Calculated properties

1. rhombohedral V$_{12}$Ni [#166]: DFT-r2SCAN distance to the convex hull 99 meV/atom, E$_{coh}$ per atom 4.62 eV atom⁻¹, density of states at the Fermi energy 0.72 per eV per atom, bare Sommerfeld coefficient 22.0 mJ/(mol K²), mass density 6.36 g cm⁻³
2. orthorhombic CuAu$_{14}$Zn [#38]: DFT-r2SCAN distance to the convex hull 20 meV/atom, E$_{coh}$ per atom 3.36 eV atom⁻¹, density of states at the Fermi energy 0.26 per eV per atom, bare Sommerfeld coefficient 9.9 mJ/(mol K²), mass density 17.59 g cm⁻³, ΔE$_f$ with SOC -0.029 eV atom⁻¹
3. Pt14CuGa [Amm2]: DFT-r2SCAN distance to the convex hull 52 meV/atom, E$_{coh}$ per atom 5.50 eV atom⁻¹, density of states at the Fermi energy 1.29 per eV per atom, bare Sommerfeld coefficient 48.6 mJ/(mol K²), mass density 19.76 g cm⁻³, ΔE$_f$ with SOC -0.104 eV atom⁻¹
4. V11Ga [Immm]: DFT-r2SCAN distance to the convex hull 13 meV/atom, E$_{coh}$ per atom 4.60 eV atom⁻¹, density of states at the Fermi energy 1.19 per eV per atom, bare Sommerfeld coefficient 33.6 mJ/(mol K²), mass density 6.42 g cm⁻³
5. tetragonal CoPt$_8$ [#139]: DFT-r2SCAN distance to the convex hull 0.0 meV/atom, E$_{coh}$ per atom 5.65 eV atom⁻¹, density of states at the Fermi energy 1.05 per eV per atom, bare Sommerfeld coefficient 22.32 mJ/(mol K²), mass density 20 g cm⁻³, ΔE$_f$ with SOC -0.072 eV atom⁻¹
6. tetragonal Rh$_3$IrPt$_2$ [#123]: DFT-r2SCAN distance to the convex hull 7 meV/atom, E$_{coh}$ per atom 5.84 eV atom⁻¹, density of states at the Fermi energy 1.15 per eV per atom, bare Sommerfeld coefficient 16.26 mJ/(mol K²), mass density 17.18 g cm⁻³, ΔE$_f$ with SOC -0.043 eV atom⁻¹
7. monoclinic Hf$_2$Pd$_3$ [#12]: DFT-r2SCAN distance to the convex hull 79 meV/atom, E$_{coh}$ per atom 5.70 eV atom⁻¹, density of states at the Fermi energy 0.44 per eV per atom, bare Sommerfeld coefficient 5.15 mJ/(mol K²), mass density 12.87 g cm⁻³, ΔE$_f$ with SOC -0.697 eV atom⁻¹
8. orthorhombic Nd$_2$Ir$_3$Ge$_5$ [#72]: DFT-r2SCAN (remark: 4f levels left out) distance to the convex hull 0.0 meV/atom, density of states at the Fermi energy 0.35 per eV per atom, bare Sommerfeld coefficient 8.1 mJ/(mol K²), mass density 11.03 g cm⁻³, ΔE$_f$ with SOC -0.806 eV atom⁻¹
9. monoclinic BiMnO$_3$ [#9]: r²SCAN+U distance to the convex hull 28 meV/atom, density of states at the Fermi energy 0.07 per eV per atom, bare Sommerfeld coefficient 0.85 mJ/(mol K²), mass density 8.34 g cm⁻³, ΔE$_f$ with SOC -1.585 eV atom⁻¹ [experimental value: BiMnO3 (perovskite): density 8.43 g/cm³ (from unit-cell volume)]
10. EuCu3Mn4O12 [Im-3]: r²SCAN+U distance to the convex hull 0.0 meV/atom, density of states at the Fermi energy 0.34 per eV per atom, bare Sommerfeld coefficient 16.0 mJ/(mol K²), mass density 6.51 g cm⁻³
11. tetragonal Pt$_2$TaGa [#123]: DFT-r2SCAN distance to the convex hull 141 meV/atom, E$_{coh}$ per atom 6.14 eV atom⁻¹, density of states at the Fermi energy 0.74 per eV per atom, bare Sommerfeld coefficient 7.04 mJ/(mol K²), mass density 17.22 g cm⁻³, ΔE$_f$ with SOC -0.581 eV atom⁻¹
12. LaMg2AuIn [I4mm]: DFT-r2SCAN distance to the convex hull 49 meV/atom, E$_{coh}$ per atom 3.19 eV atom⁻¹, density of states at the Fermi energy 0.80 per eV per atom, bare Sommerfeld coefficient 9.40 mJ/(mol K²), mass density 6.65 g cm⁻³, ΔE$_f$ with SOC -0.573 eV atom⁻¹
13. rhombohedral ordered Hf$_{0.25}$Zr$_{0.75}$Sb [#146]: DFT-r2SCAN distance to the convex hull 16 meV/atom, E$_{coh}$ per atom 4.96 eV atom⁻¹, density of states at the Fermi energy 0.42 per eV per atom, bare Sommerfeld coefficient 1.96 mJ/(mol K²), mass density 8.61 g cm⁻³, ΔE$_f$ with SOC -0.757 eV atom⁻¹
14. Mn2IrGa [P4/mmm]: DFT-r2SCAN distance to the convex hull 0.0 meV/atom, E$_{coh}$ per atom 4.53 eV atom⁻¹, density of states at the Fermi energy 0.50 per eV per atom, bare Sommerfeld coefficient 4.72 mJ/(mol K²), mass density 11.03 g cm⁻³, ΔE$_f$ with SOC -0.415 eV atom⁻¹
15. tetragonal Y$_2$NbPt$_3$Ge$_4$ [#115]: DFT-r2SCAN distance to the convex hull 83 meV/atom, E$_{coh}$ per atom 5.58 eV atom⁻¹, density of states at the Fermi energy 0.36 per eV per atom, bare Sommerfeld coefficient 8.5 mJ/(mol K²), mass density 10.1 g cm⁻³, ΔE$_f$ with SOC -0.846 eV atom⁻¹
16. Sr2Ag4Al3 [Fmmm]: DFT-r2SCAN distance to the convex hull 78 meV/atom, E$_{coh}$ per atom 3.09 eV atom⁻¹, density of states at the Fermi energy 0.43 per eV per atom, bare Sommerfeld coefficient 9.09 mJ/(mol K²), mass density 5.89 g cm⁻³
17. triclinic Ni$_8$Pt$_6$Ga [#2]: DFT-r2SCAN distance to the convex hull 45 meV/atom, E$_{coh}$ per atom 5.10 eV atom⁻¹, density of states at the Fermi energy 0.96 per eV per atom, bare Sommerfeld coefficient 33.8 mJ/(mol K²), mass density 14.75 g cm⁻³, ΔE$_f$ with SOC -0.152 eV atom⁻¹
18. hexagonal Mn$_2$Fe [#189]: DFT-r2SCAN distance to the convex hull 151 meV/atom, E$_{coh}$ per atom 3.56 eV atom⁻¹, density of states at the Fermi energy 0.36 per eV per atom, bare Sommerfeld coefficient 2.55 mJ/(mol K²), mass density 6.59 g cm⁻³
19. orthorhombic VPd$_6$Zn$_5$ [#65]: DFT-r2SCAN distance to the convex hull 32 meV/atom, E$_{coh}$ per atom 3.56 eV atom⁻¹, density of states at the Fermi energy 0.31 per eV per atom, bare Sommerfeld coefficient 8.6 mJ/(mol K²), mass density 9.96 g cm⁻³
20. CaPd6Au5 [Immm]: DFT-r2SCAN distance to the convex hull 18 meV/atom, E$_{coh}$ per atom 3.93 eV atom⁻¹, density of states at the Fermi energy 0.31 per eV per atom, bare Sommerfeld coefficient 8.8 mJ/(mol K²), mass density 13.75 g cm⁻³, ΔE$_f$ with SOC -0.280 eV atom⁻¹
21. monoclinic GeVSe$_4$ [#10]: r²SCAN+rVV10 distance to the convex hull 96 meV/atom, E$_{coh}$ per atom 3.78 eV atom⁻¹, density of states at the Fermi energy 0.52 per eV per atom, bare Sommerfeld coefficient 7.38 mJ/(mol K²), mass density 5.48 g cm⁻³
22. triclinic Fe$_2$Co [#2]: DFT-r2SCAN distance to the convex hull 51 meV/atom, E$_{coh}$ per atom 4.80 eV atom⁻¹, density of states at the Fermi energy 0.36 per eV per atom, bare Sommerfeld coefficient 2.52 mJ/(mol K²), mass density 8.26 g cm⁻³
23. AlB2-type HoB$_2$: DFT-r2SCAN distance to the convex hull 0.0 meV/atom, density of states at the Fermi energy 0.28 per eV per atom, bare Sommerfeld coefficient 1.98 mJ/(mol K²), mass density 8.69 g cm⁻³ [experimental value: density 8.72 g/cm³ (hexagonal, theoretical density)]
24. monoclinic Fe$_2$Ni$_5$Pd$_2$ [#12]: DFT-r2SCAN distance to the convex hull 69 meV/atom, E$_{coh}$ per atom 4.60 eV atom⁻¹, density of states at the Fermi energy 0.67 per eV per atom, bare Sommerfeld coefficient 14.22 mJ/(mol K²), mass density 9.57 g cm⁻³